First-principles data

## Hg₃S₂Se in P31m
PET-OMat-S (machine-learned potential) results
remark: without LO-TO splitting
top optical phonon: 248 cm⁻¹